DFT results

## MnFe6Pt (P4/mmm)
MACE-MPA-0 (machine-learned potential) results
conventional cell volume (Z = 1): 97.05 Å³

## PdCu7 (Fm-3m)
r²SCAN results
conventional cell volume: 382.3 Å³
number of formula units Z: 4